Simulation summary

trigonal InK₃O₉W₂ in P-3m1 by r2SCAN → conventional cell volume (15 atoms) 193.0 Å³
rhombohedral BiNaRbTl in R3m by r2SCAN+rVV10 → conventional cell volume (hexagonal axes, 12 atoms) 453.0 Å³
tetragonal ordered Sn₂Sb₀.₅As₂.₅ in I4/mmm by r2SCAN → conventional cell volume 478.4 Å³, number of atoms in the cell 20
Ba2Mg(CO3)3 in P31c by r2SCAN → conventional cell volume (30 atoms) 402.0 Å³, volume per atom 13.40 Å³
tetragonal Hf₂InSc₄Tl in P4/mmm by PET-OMAD-S (machine-learned potential) → conventional cell volume 354.8 Å³, number of atoms in the cell 16
orthorhombic MgP₂Sn in Pbam by r2SCAN → conventional cell volume (Z = 4) 406.6 Å³, volume per atom 25.41 Å³
cubic HfPtZn₂ in Fm-3m by HISS → conventional cell volume 245.8 Å³, number of atoms in the cell 16
Cd2ZnTe3 in I-4m2 by r2SCAN → conventional cell volume (12 atoms) 395.8 Å³
orthorhombic CuSbTe in Pnma by PET-OMat-S (machine-learned potential) → conventional cell volume (Z = 4) 348.2 Å³
cubic Br₆Fr₂W in Fm-3m by r2SCAN+rVV10 → conventional cell volume (36 atoms) 1222 Å³
tetragonal Si₅Sn₃ in P-4m2 by LDA → conventional cell volume 195.7 Å³, number of formula units Z 1
tetragonal C₂NOSc₄ in I-4m2 by r2SCAN → conventional cell volume (Z = 2) 191.0 Å³
β1-Ni₃Si by MACE-MPA-0 (machine-learned potential) → conventional cell volume 43.08 Å³, number of atoms in the cell 4
orthorhombic Na₂O₃Si in Cmc2₁ by PBEsol → conventional cell volume 310.0 Å³, number of atoms in the cell 24
Pb4ZnSe2Te3 in I4mm by GFN1-xTB (tight binding) → conventional cell volume (20 atoms) 559.1 Å³
rhombohedral GaLuO₃ in R3 by r2SCAN → conventional cell volume (hexagonal axes, Z = 6) 356.5 Å³, volume per atom 11.88 Å³
InZr4Se8 in R-3m by r2SCAN+rVV10 → conventional cell volume (hexagonal axes) 1075 Å³, number of formula units Z 3
orthorhombic O₆Si₂Sn in C222 by r2SCAN → conventional cell volume 291.0 Å³, number of formula units Z 2
triclinic Cs₃NiO₄ in P-1 by r2SCAN+U → conventional cell volume (16 atoms) 361.3 Å³
orthorhombic Ga₅Ti₃ in Cmcm by r2SCAN → conventional cell volume (32 atoms) 496.3 Å³
orthorhombic SeTa₆Te₂ in Pmmn by r2SCAN+rVV10 → conventional cell volume 374.2 Å³, number of formula units Z 2
triclinic C₆H₁₀Cl₄N₄Sn in P-1 by r2SCAN+D3(BJ)-ATM → conventional cell volume (Z = 1) 338.9 Å³
W2S3Se in R3m by rVV10 → conventional cell volume (hexagonal axes) 692.6 Å³, number of formula units Z 6, volume per atom 19.24 Å³
tetragonal Co₄Fe₃Si in I4/mmm by r2SCAN → conventional cell volume (16 atoms) 179.7 Å³, volume per atom 11.23 Å³